Calculated properties

r²SCAN gives Sc₂Ir₂O₇ in Fd3̄m an elastic constant (C11) of 390 GPa, an elastic constant (C12) of 148 GPa and an elastic constant (C44) of 86.2 GPa.